Simulation summary

Within r2SCAN and r2SCAN+rVV10, C6H6CaCl2N2O [Pc] (remark: signs depend on the cell's orientation) is found to have a linear electrooptic coefficient r33 (ionic term) of -0.68 pm/V, a linear electrooptic coefficient r62 (ionic term) of -0.40 pm/V, a linear electrooptic coefficient r31 (ionic term) of 0.08 pm/V, a linear electrooptic coefficient r53 (ionic term) of 0.12 pm/V, a linear electrooptic coefficient r42 (ionic term) of 0.00 pm/V and a linear electrooptic coefficient r51 (ionic term) of -0.18 pm/V.

Ba3Sr3As4P2 [P-62m, No. 189] was studied in r2SCAN and r2SCAN+rVV10 (remark: signs depend on the cell's orientation), where its linear electrooptic coefficient r11 (ionic term) equals 0.86 pm/V.

ordered MgTe0.5Se0.5 [P3m1, No. 156] was studied in r2SCAN and r2SCAN+rVV10 (remark: signs depend on the cell's orientation), where its linear electrooptic coefficient r33 (ionic term) equals -1.70 pm/V, its linear electrooptic coefficient r13 (ionic term) equals 0.22 pm/V, its linear electrooptic coefficient r22 (ionic term) equals 0.06 pm/V and its linear electrooptic coefficient r51 (ionic term) equals 0.33 pm/V.

Within DFT (r2SCAN), BaAlGeH [P3m1, No. 156] (remark: signs depend on the cell's orientation) is found to have a linear electrooptic coefficient r33 (ionic term) of 2.97 pm/V, a linear electrooptic coefficient r51 (ionic term) of 1.11 pm/V, a linear electrooptic coefficient r22 (ionic term) of 0.83 pm/V and a linear electrooptic coefficient r13 (ionic term) of 1.03 pm/V.

CaMg2CrN4 [Pmn21, No. 31] was studied in DFT (r2SCAN) (remark: signs depend on the cell's orientation), where its linear electrooptic coefficient r33 (ionic term) equals 0.16 pm/V, its linear electrooptic coefficient r13 (ionic term) equals -0.03 pm/V, its linear electrooptic coefficient r51 (ionic term) equals 0.34 pm/V, its linear electrooptic coefficient r23 (ionic term) equals 0.22 pm/V and its linear electrooptic coefficient r42 (ionic term) equals 0.35 pm/V.

cubic Hf3N4 was studied in DFT (r2SCAN) (remark: signs depend on the cell's orientation), where its linear electrooptic coefficient r41 (ionic term) equals 1.13 pm/V.

Within DFT (r2SCAN), LiGeBO4 [I-4, No. 82] (remark: signs depend on the cell's orientation) is found to have a linear electrooptic coefficient r51 (ionic term) of -0.56 pm/V, a linear electrooptic coefficient r13 (ionic term) of -0.51 pm/V, a linear electrooptic coefficient r41 (ionic term) of -0.17 pm/V and a linear electrooptic coefficient r63 (ionic term) of -0.46 pm/V.

ordered Hf0.5Ti0.5O2 [P21212, No. 18] was studied in DFT (r2SCAN) (remark: signs depend on the cell's orientation), where its linear electrooptic coefficient r41 (ionic term) equals 10.5 pm/V, its linear electrooptic coefficient r52 (ionic term) equals 8.99 pm/V and its linear electrooptic coefficient r63 (ionic term) equals 0.64 pm/V.

Ag2HgSiS4 [Pmn21, No. 31] was studied in DFT (r2SCAN) (remark: signs depend on the cell's orientation), where its linear electrooptic coefficient r33 (ionic term) equals -4.17 pm/V, its linear electrooptic coefficient r13 (ionic term) equals 3.66 pm/V, its linear electrooptic coefficient r51 (ionic term) equals 2.39 pm/V, its linear electrooptic coefficient r23 (ionic term) equals 1.95 pm/V and its linear electrooptic coefficient r42 (ionic term) equals 1.54 pm/V.